Calculated properties

- monoclinic Cr6AlGa2C3 (C2/m, monoclinic): DFT-PBEsol cell volume (Z = 2) 262.6 Å³
- rhombohedral CdPb2As2 (R-3m, rhombohedral): r2SCAN+rVV10 volume of the conventional unit cell (hexagonal axes) 804.9 Å³, number of atoms in the cell 30
- orthorhombic CsPbI3 (Cmcm, orthorhombic): LAK unit cell volume (20 atoms) 963.2 Å³
- Ti2MoGa (Fm-3m): DFT (r2SCAN) unit cell volume 250.0 Å³, number of formula units Z 4
- tetragonal NaPb2LaS4 (I4/mmm, tetragonal): r2SCAN+rVV10 cell volume V (16 atoms) 408.6 Å³
- triclinic Zn3CoTaN4 (P1, triclinic): DFT (r2SCAN) volume of the unit cell 345.3 Å³, number of formula units Z 3, volume per atom 12.79 Å³
- cubic Sr21La6O26 (Fm-3m, cubic): DFT (r2SCAN) cell volume (212 atoms) 3704 Å³, volume per atom 17.47 Å³
- monoclinic Cr4OF14 (C2/m, monoclinic): r2SCAN+U+rVV10 volume of the unit cell 434.7 Å³, number of atoms in the cell 38
- tetragonal MgLaYAg (P4mm, tetragonal): DFT (r2SCAN) cell volume 109.4 Å³, number of atoms in the cell 4
- monoclinic Ge2BiSb3Se8 (Pm, monoclinic): r2SCAN+rVV10 volume of the conventional unit cell 369.3 Å³, number of formula units Z 1, volume per atom 26.38 Å³
- Hf4ZrSe10 (C2/m): PET-OMAD-S+D3(BJ) (machine-learned potential) cell volume 675.9 Å³, number of formula units Z 2
- monoclinic C6H6S6 (P2_1/c, monoclinic): r2SCAN+D4 cell volume 483.0 Å³, number of formula units Z 2
- orthorhombic CdZn2Se3 (Imm2, orthorhombic): vdW-DF3-opt2 unit cell volume (12 atoms) 296.4 Å³
- tetragonal Sr4Bi2O (I4mm, tetragonal): r2SCAN+rVV10 unit-cell volume 437.4 Å³, number of atoms in the cell 14
- tetragonal ScHfP2 (I4_1/amd, tetragonal): DFT-PBEsol unit cell volume (16 atoms) 282.0 Å³
- rhombohedral ordered ScAs0.5P0.5 (R-3m, rhombohedral): DFT (r2SCAN) volume of the unit cell (hexagonal axes) 235.7 Å³, number of atoms in the cell 12